Calculated properties

At the DFT (r2SCAN) level, RbNa2VO4 [I-42m] shows a volume of 15.6 Å³/atom. At the DFT (PBEsol) level, L12 LaPd3 [Pm-3m] (remark: doubtful) shows a mean Fermi velocity of 7.404 10⁵ m/s. At the GFN1-xTB (tight binding) level, rhombohedral InGaPAs [R3m] (under biaxial strain of -0.5% in the (0001) plane) shows a volume of 24.3 Å³/atom. According to DFT (PBEsol), cubic RaPdP [P213] has a formation energy of -0.91 eV/atom. At the DFT (PBEsol) level, antifluorite Li2Se [Fm-3m] shows a hole mass (harmonic mean over directions) of 0.557 m_e and a highest zone-centre vibration of the computed cell of 461.3 cm⁻¹. According to DFT (r2SCAN), rhombohedral MgHg2TeO6 [R-3] has a density of 9.00 g/cm³, an energy above competing phases of 18 meV/atom and a cohesive energy of 3.43 eV/atom. According to DFT (PBEsol), RuIr [P4/mmm] has a formation energy of -0.03 eV/atom. At the r2SCAN+U+rVV10 level, monoclinic NaAgMnCl4 [P2/m] shows a density of 3.32 g/cm³ and an energy above competing phases of 16 meV/atom. At the DFT (PBEsol) level, orthorhombic SrAu [Pnma] (wavelength: 633, thickness: 10) shows a yellowness b* of 8, a chroma C* of 11, a share of sunlight that a flat surface absorbs of 42 %, a transmittance of daylight through a film 10 nm thick of 48 %, a width of the hyperbolic range of photon energy of 0.00 eV and a contrast of the reflectance between polarisations at 633 nm of 14 points. According to DFT (PBE), anatase TiO2 [I41/amd] (under an applied pressure of 2.5 GPa) has a mean electron effective mass of 0.60 m_e. In the lab, TiO2 (anatase, I41/amd) at ambient pressure shows an electron mass of 1 m_e (smallest effective mass, slightly oxygen-deficient). According to DFT (PBE), HfCo3 [Pm-3m] has a volume of 13.0 Å³/atom. At the DFT (r2SCAN) level, monoclinic Se6Br2 [C2] shows a formation energy of -0.02 eV/atom.